Computed values

* scacchite (MnCl2) in R-3m, double counting: following, kelvin: 600: PBEsol+DMFT at 600 K, paramagnetic gap of the paramagnet by DMFT 5.3 eV, paramagnet's largest lasting local moment along one axis by DMFT 4.9 μB, largest instantaneous local moment along one axis by DMFT 4.88 μB
* Ac2NiTcO6 in P4/mmm, double counting: following, kelvin: 600: PBEsol+DMFT at 600 K, paramagnetic gap of the paramagnet by DMFT 0.8 eV, paramagnet's largest lasting local moment along one axis by DMFT 2.5 μB, largest instantaneous local moment along one axis by DMFT 2.79 μB
* MnTiBr5 in C222_1, no. 20, double counting: following, kelvin: 600: PBEsol+DMFT at 600 K, paramagnetic gap of the paramagnet by DMFT 0.5 eV, paramagnet's largest lasting local moment along one axis by DMFT 4.8 μB
* MnB2O4 in P2_1, no. 4, double counting: following, kelvin: 600: PBEsol+DMFT at 600 K, paramagnetic gap of the paramagnet by DMFT 5.8 eV, paramagnet's largest lasting local moment along one axis by DMFT 4.9 μB, largest instantaneous local moment along one axis by DMFT 4.89 μB
* Li5Ni2SbO8 in C2/m, no. 12, double counting: following, kelvin: 600: PBEsol+DMFT at 600 K, paramagnetic gap of the paramagnet by DMFT 0.9 eV, paramagnet's largest lasting local moment along one axis by DMFT 1.0 μB, largest instantaneous local moment along one axis by DMFT 1.37 μB
* SrCoO2 in Pnma, no. 62, double counting: following, kelvin: 600: PBEsol+DMFT at 600 K, paramagnetic gap of the paramagnet by DMFT 3.5 eV, paramagnet's largest lasting local moment along one axis by DMFT 2.8 μB, largest instantaneous local moment along one axis by DMFT 2.87 μB
* Mn4B6O13 in I-43m, double counting: following, kelvin: 600: PBEsol+DMFT at 600 K, paramagnetic gap of the paramagnet by DMFT 4.8 eV, paramagnet's largest lasting local moment along one axis by DMFT 4.8 μB, largest instantaneous local moment along one axis by DMFT 4.86 μB
* Na4NiSbO6 in C2, no. 5, double counting: following, kelvin: 600: PBEsol+DMFT at 600 K, paramagnetic gap of the paramagnet by DMFT 0.0 eV, mass enhancement by DMFT 2.7, electronic heat capacity coefficient γ by DMFT, per formula unit 55.7 mJ/(mol K²), paramagnet's largest lasting local moment along one axis by DMFT 1.0 μB, largest instantaneous local moment along one axis by DMFT 1.38 μB
* Tl3V2Br9 in P6_3/mmc, no. 194, double counting: following, kelvin: 600: PBEsol+DMFT at 600 K, paramagnetic gap of the paramagnet by DMFT 0.4 eV, paramagnet's largest lasting local moment along one axis by DMFT 2.1 μB, largest instantaneous local moment along one axis by DMFT 2.32 μB
* Na2Tl3MnO4 in P1, no. 1, double counting: following, kelvin: 600: PBEsol+DMFT at 600 K, paramagnetic gap of the paramagnet by DMFT 1.8 eV, paramagnet's largest lasting local moment along one axis by DMFT 3.9 μB, largest instantaneous local moment along one axis by DMFT 3.97 μB
* lithium manganese silicate (Li2MnSiO4) in Pmn2_1, no. 31, double counting: following, kelvin: 600: PBEsol+DMFT at 600 K, paramagnetic gap of the paramagnet by DMFT 5.1 eV, paramagnet's largest lasting local moment along one axis by DMFT 4.8 μB, largest instantaneous local moment along one axis by DMFT 4.86 μB
* CrB2O4 in P2_1/c, no. 14, double counting: following, kelvin: 600: PBEsol+DMFT at 600 K, paramagnetic gap of the paramagnet by DMFT 3.0 eV, paramagnet's largest lasting local moment along one axis by DMFT 3.9 μB, largest instantaneous local moment along one axis by DMFT 3.97 μB
* manganese tellurite (MnTeO3) in Pnma, no. 62, double counting: following, kelvin: 600: PBEsol+DMFT at 600 K, paramagnetic gap of the paramagnet by DMFT 4.0 eV, paramagnet's largest lasting local moment along one axis by DMFT 4.9 μB, largest instantaneous local moment along one axis by DMFT 4.87 μB
* La2V2O3Se2 in I4/mmm, double counting: following, kelvin: 600: PBEsol+DMFT at 600 K, paramagnetic gap of the paramagnet by DMFT 1.2 eV, paramagnet's largest lasting local moment along one axis by DMFT 2.8 μB, largest instantaneous local moment along one axis by DMFT 2.95 μB
* spinel CoRh2S4, double counting: following, kelvin: 600: PBEsol+DMFT at 600 K, paramagnetic gap of the paramagnet by DMFT 0.7 eV, paramagnet's largest lasting local moment along one axis by DMFT 2.7 μB, largest instantaneous local moment along one axis by DMFT 2.79 μB
* MgCoO2 in R-3m, no. 166, double counting: following, kelvin: 600: PBEsol+DMFT at 600 K, paramagnetic gap of the paramagnet by DMFT 4.4 eV, paramagnet's largest lasting local moment along one axis by DMFT 2.9 μB, largest instantaneous local moment along one axis by DMFT 2.90 μB